{"formula": "Rb2HgTeSe", "sg": "P21/m, monoclinic", "xc": "r²SCAN+rVV10", "volume of the conventional unit cell (Z = 2) [Å³]": 396.3}
{"formula": "NbPI", "sg": "P-6m2, hexagonal", "xc": "PBE+D3(BJ)", "volume of the conventional unit cell [Å³]": 128.7, "number of formula units Z": 2}
{"formula": "magnesium zinc oxide Mg6ZnO7", "sg": "I4/mmm, tetragonal", "xc": "PBEsol", "volume of the conventional unit cell [Å³]": 263.1, "number of formula units Z": 2, "volume per atom [Å³]": 9.395}
{"formula": "SnSi4Ge5", "sg": "I-4m2, tetragonal", "xc": "PBE", "volume of the conventional unit cell [Å³]": 470.1, "number of formula units Z": 2, "volume per atom [Å³]": 23.51}
{"formula": "B2 AuZn", "xc": "LDA", "volume of the conventional unit cell [Å³]": 29.84, "number of formula units Z": 1}
{"formula": "Zn4Se3Te", "sg": "Pmm2, orthorhombic", "xc": "r²SCAN+rVV10", "volume of the conventional unit cell [Å³]": 189.5, "number of formula units Z": 1}
{"formula": "diphosphorus pentasulfide", "sg": "Fdd2, orthorhombic", "xc": "MACE-MPA-0 (machine-learned potential)", "remark": "doubtful: it relaxed to a cell whose proportions differ from the given one's by over 8%", "volume of the conventional unit cell (56 atoms) [Å³]": 1575, "volume per atom [Å³]": 28.13}
{"formula": "RhPCl2", "sg": "P3m1, trigonal", "xc": "PET-OMat-S+D3(BJ) (machine-learned potential)", "volume of the conventional unit cell (Z = 1) [Å³]": 78.91}
{"formula": "lanthanum scandium platinum germanide LaScPt2Ge2", "sg": "C2/m, monoclinic", "xc": "PBEsol", "volume of the conventional unit cell (12 atoms) [Å³]": 232.3, "volume per atom [Å³]": 19.36}
{"formula": "MgAg5 intermetallic", "sg": "Amm2, orthorhombic", "xc": "r²SCAN", "volume of the conventional unit cell (12 atoms) [Å³]": 208.9, "volume per atom [Å³]": 17.41}
{"formula": "vanadium palladium nitride V2PdN", "sg": "R-3m, rhombohedral", "xc": "TM", "volume of the conventional unit cell (hexagonal axes, 12 atoms) [Å³]": 139.3}
{"formula": "copper lead titanium oxide Cu2PbTiO4", "sg": "I-4m2, tetragonal", "xc": "PBEsol", "volume of the conventional unit cell (Z = 2) [Å³]": 202.2}
{"formula": "lanthanum nickel antimonide La8Ni2Sb5", "sg": "P1, triclinic", "xc": "r²SCAN", "volume of the conventional unit cell (15 atoms) [Å³]": 460.1}
{"formula": "VPd intermetallic", "sg": "P4/mmm, tetragonal", "xc": "r²SCAN", "volume of the conventional unit cell [Å³]": 27.75, "number of atoms in the cell": 2}
{"formula": "ferrous oxide", "sg": "Pnma, orthorhombic", "xc": "r²SCAN+U", "volume of the conventional unit cell [Å³]": 189.1, "number of formula units Z": 8}
{"formula": "In3Te4Br", "sg": "C2, monoclinic", "xc": "r²SCAN+rVV10", "volume of the conventional unit cell (16 atoms) [Å³]": 580.6}
{"formula": "RuPb2 intermetallic", "sg": "I4/mcm, tetragonal", "xc": "HSE06", "volume of the conventional unit cell (12 atoms) [Å³]": 256.7, "volume per atom [Å³]": 21.39}
{"formula": "zirconium titanium gold carbide ZrTi2AuC", "sg": "P4/mmm, tetragonal", "xc": "r²SCAN", "volume of the conventional unit cell (Z = 1) [Å³]": 78.75, "volume per atom [Å³]": 15.75}
{"formula": "TiTaHfRu3 intermetallic", "sg": "P3m1, trigonal", "xc": "r²SCAN+SOC", "volume of the conventional unit cell [Å³]": 93.89, "number of atoms in the cell": 6, "volume per atom [Å³]": 15.65}
{"formula": "sodium copper hafnium selenide NaCuHfSe3", "sg": "Cmcm, orthorhombic", "xc": "HSE06", "volume of the conventional unit cell (Z = 4) [Å³]": 530.9}
{"formula": "ZrTiTa2Nb4Ge4", "sg": "I4mm, tetragonal", "xc": "PBEsol", "volume of the conventional unit cell [Å³]": 409.0, "number of formula units Z": 2}
{"formula": "MgZnSe2", "sg": "P63mc", "xc": "PBEsol+D3(BJ)", "volume of the conventional unit cell [Å³]": 192.6, "number of formula units Z": 2, "volume per atom [Å³]": 24.08}
{"formula": "Ge3STe2", "sg": "Cm, monoclinic", "xc": "SevenNet-0 (machine-learned potential)", "remark": "doubtful: it relaxed to a cell whose proportions differ from the given one's by over 8%", "volume of the conventional unit cell [Å³]": 329.7, "number of atoms in the cell": 12}
{"formula": "strontium yttrium tantalate", "sg": "P21/c, monoclinic", "xc": "r²SCAN+D3", "volume of the conventional unit cell [Å³]": 279.4, "number of formula units Z": 2, "volume per atom [Å³]": 13.97}